DFT results

Crystal	Space group	Case	Theory	Remark	Result
Ti$_{2}$AlC(0001)/Bi$_{2}$OS$_{2}$(001) interface	-	-	r2SCAN+rVV10	this method failed a lab check: work of separation	ideal work of separation 3.72 J/m2
Mn$_{2}$SiN$_{3}$	Cmc2$_{1}$	-	DFT-r2SCAN	-	net magnetization 0.0 μB/atom
Ba$_{2}$Ag$_{4}$InGe$_{3}$	P$\bar{4}$m2	-	DFT-PBEsol	-	bulk modulus B 64 GPa
K2Au2Se3S	Amm2	on the lattice of Rb2Au2Se3S	DFT-r2SCAN	-	minimum optical phonon frequency ω$_{min}$ at the Γ point (imaginary modes negative) 14.31 1/cm
antiperovskite MgCo$_{3}$C	Pm$\bar{3}$m	-	DFT-r2SCAN	-	electronic density of states at the Fermi level N(E$_{F}$) 0.38 per eV per atom
tetragonal AGS	-	S$_{\mathrm{Ga}}$ center	r2SCAN with HSE06 band edges	-	transition level ε(+1/0) measured from the VBM 0.57 eV; donor ionization energy (+1/0) 1.68 eV; acceptor ionization energy (0/-1) 1.11 eV; transition level ε(0/-1) measured down from the CBM 1.13 eV
GaAlB$_{2}$N$_{4}$	Amm2	-	DFT-r2SCAN	-	minimum optical phonon frequency ω$_{min}$ at the Γ point (imaginary modes negative) 198.6 1/cm; average lattice thermal conductivity at room temperature 60.67 W m⁻¹ K⁻¹; orientation-averaged phonon thermal conductivity at room temperature for isotopically pure material 63.96 W m⁻¹ K⁻¹
LaY$_{5}$Cu$_{4}$	P4/m	(111) slab	DFT-r2SCAN	-	surface energy per unit area 1.1 J/m2
ZnGa3Al4	P4/mmm	-	DFT-r2SCAN	-	shear modulus 17 GPa; Young's modulus 48 GPa
Sc$_{3}$SiTe$_{2}$	C2/m	-	DFT-r2SCAN	-	electronic density of states at the Fermi level N(E$_{F}$) 0.43 per eV per atom
BaSrCuO$_{3}$	C2/m	-	DFT-r2SCAN	-	conduction-band density-of-states effective mass 8.6 m_0; conduction-band effective DOS at room temperature 6.4e+20 per cm³; energy difference from the first conduction band to the next with the same spin 0.00 eV; hole eff. mass 0.77 m_0; effective hole mass for density of states calculations 5.9 m_0; N$_{v}$ at room temperature 3.6e+20 per cm³
PdAgSn	P4mm	at p = 4 GPa	MS2	-	N(E) within ~0.2 eV of E$_{F}$ 0.286 states/eV per atom
KMo$_{2}$O$_{4}$	P$\bar{1}$	-	DFT-r2SCAN	-	weighted surface energy of the Wulff shape 0.78 J/m2; area fraction of the dominant facet family in the Wulff shape 38 %; degree of flatness of the equilibrium particle shape 2.18; elongation of the equilibrium crystal shape 1.2; Wulff shape sphericity Ψ 0.80; formation energy of a 5 nm nanoparticle -1.976 eV/atom
InGaN2	Pmc21	interstitial Ga, in equilibrium with the phases into which the crystal would decompose	r2SCAN with HSE06 band edges	further charges may be stable	defect formation energy at the valence band maximum (q = +3) 1.19 eV; defect formation energy at the valence band maximum (q = +2) 2.67 eV; defect formation energy at the valence band maximum (q = +1) 4.21 eV; defect formation energy at the valence band maximum (q = 0) 5.79 eV
CeRuAsO	P4/nmm	-	DFT-r2SCAN	-	saturation magnetisation μ_0M_s 0.14 T; spin polarisation at the Fermi level 63 %
LuScVFe$_{3}$	R3m	(11$\bar{2}$0) slab	DFT-r2SCAN	-	surface energy per unit area 2.0 J/m2
hexagonal NiSe	P63/mmc	at 600 K	DFT-r2SCAN	-	median mean free path of heat carriers 4.0 nm; thermal-conductivity-weighted median phonon group velocity 2.2 km s⁻¹; median heat-carrier lifetime 1.8 ps
HfSnS$_{4}$	C2/m	-	r2SCAN+rVV10	-	elastic tensor component C$_{46}$ -15.3 GPa
Ni$_{2}$Se	Cmcm	-	r2SCAN+rVV10	without LO-TO splitting	top zone-centre optical mode 305 1/cm
PtNiH6	R-3	-	optB86b-vdW	-	theoretical electronic band gap 0.0 eV
MgHf$_{2}$Pd$_{3}$	P4/mmm	-	DFT-r2SCAN	-	ω$_{p}$ 5.04 eV; RMS Fermi velocity 5.10 ×10⁵ m/s; product of resistivity and mean free path 10.9 ×10⁻¹⁶ Ω m²; ω$_{p}$,min 3.86 eV; maximum plasma frequency 5.54 eV; ρλ product along the best axis 9.25 ×10⁻¹⁶ Ω m²
AuGaS2	Cc	at 300 K	DFT-r2SCAN	-	median mean free path of heat carriers 70 nm; thermal-conductivity-weighted median phonon group velocity 1.6 km s⁻¹; median heat-carrier lifetime 35 ps
Fe$_{2}$Ir	C2/m	-	DFT-r2SCAN	-	enthalpy of formation -0.1 eV/atom
Ti2V11	R-3m	-	r2SCAN+SOC	-	Ti orbital magnetic moment (spin quantization axis along c) -0.003 Bohr magnetons; Ti orbital magnetic moment (spin quantization axis along a) -0.001 Bohr magnetons
RbAc$_{5}$Te$_{8}$	I$\bar{4}$	-	r2SCAN+rVV10	-	V/N 36 A^3/atom
C13H19N3S2	P-1	-	r2SCAN+rVV10	-	V/N 9 A^3/atom
Ca$_{4}$PtCu	C2/c	-	DFT-r2SCAN	-	average Ca Bader charge 1.18 e; average Pt Bader charge -2.33 e; average Cu Bader charge -2.40 e
BP(110)/AgScO$_{2}$(01$\bar{1}$2) interface, coincidence cell 4	-	-	r2SCAN+rVV10	-	ideal work of separation 1.60 J/m2; shortest interatomic distance across the interface 1.42 Å; dipole potential step across the interface 1.58 eV
strontium hexafluoroarsenate	Pm$\bar{3}$m	-	DFT-r2SCAN	-	principal EFG component V$_{zz}$ at the As site 3.00 ×10²¹ V/m²; asymmetry parameter of the electric field gradient at As 0.00; modulus of the arsenic nuclear quadrupole coupling e²Qq/h 22.6 MHz; highest NQR transition frequency for As 11.3 MHz
KCeSiS4	P21	at 600 K	r2SCAN+rVV10	-	single-grain lattice thermal conductivity κ$_{l}$ (a axis, 100 nm grain) 0.53 W m⁻¹ K⁻¹; single-grain lattice thermal conductivity κ$_{l}$ (b axis, 100 nm grain) 0.60 W m⁻¹ K⁻¹; lattice thermal conductivity κ$_{L}$ of an individual 100 nm crystallite along the c axis 0.37 W m⁻¹ K⁻¹
1T-niobium disulphide	-	Mg$_{\mathrm{Nb}}$ center, Mg doping level: 25%	rMGGAC	-	N(E) within ~0.4 eV of E$_{F}$ 0.286 states/eV per atom
AgLaOS(001)/SnO$_{2}$(110) interface	-	-	r2SCAN+rVV10	-	shortest interatomic distance across the interface 2.18 Å